Calculated properties

Task: estimate the DFT-HSE06 result for AgMn2InTe4 [I-42m].
Answer: lowest optical phonon at the zone centre (negative if imaginary) 39.46 cm⁻¹

Task: estimate the DFT-r2SCAN result for the silver iridium sulfide AgIrS2 [R3m] (keeping the KIrS2 lattice).
Answer: lowest optical phonon at the zone centre (negative if imaginary) -36.41 cm⁻¹

Q: What does DFT-r2SCAN give for antiperovskite InSc3N?
A: The lowest optical phonon at the zone centre (negative if imaginary) is 153.5 cm⁻¹.

Task: estimate the optB88-vdW result for ordered TaAl1.5In0.5 [Fmmm].
Answer: lowest optical phonon at the zone centre (negative if imaginary) 31.81 cm⁻¹

Task: estimate the DFT-PBEsol result for Cd2Pb2Se3Te [Pm].
Answer: lowest optical phonon at the zone centre (negative if imaginary) 15.98 cm⁻¹

Q: What does PET-OMAD-S (machine-learned potential) give for Ag2ZnSnS4 [I-42m] (+1.5% biaxial strain in the (001) plane, other dimensions held)?
A: The lowest optical phonon at the zone centre (negative if imaginary) is 51.64 cm⁻¹.

Q: What does DFT-HSE06 give for half-Heusler BiMgCu (3 GPa)?
A: The lowest optical phonon at the zone centre (negative if imaginary) is 152.3 cm⁻¹.

Task: estimate the DFT-r2SCAN result for L1₂-ordered AgPd3 (-1.5% (001) biaxial strain).
Answer: lowest optical phonon at the zone centre (negative if imaginary) 135.0 cm⁻¹

Task: estimate the PET-MAD-S 1.6 (machine-learned potential) result for VNbCSn [P-3m1].
Answer: lowest optical phonon at the zone centre (negative if imaginary) 71.65 cm⁻¹

Q: What does DFT-r2SCAN give for the Ti-Cu-Co-Al compound TiCuCoAl [F-43m] (remark: doubtful: a missing or small moment may come from starting with too little spin, or none)?
A: The lowest optical phonon at the zone centre (negative if imaginary) is 130.4 cm⁻¹.

Q: What does DFT-r2SCAN give for the Mo-Ni-Al compound MoNi2Al [P4/mmm] (+4.5% shear deformation between [110] and [001])?
A: The lowest optical phonon at the zone centre (negative if imaginary) is 154.1 cm⁻¹.

Q: What does r²SCAN+rVV10 give for Pt2Zr2Se7Te [P3m1]?
A: The lowest optical phonon at the zone centre (negative if imaginary) is 19.00 cm⁻¹.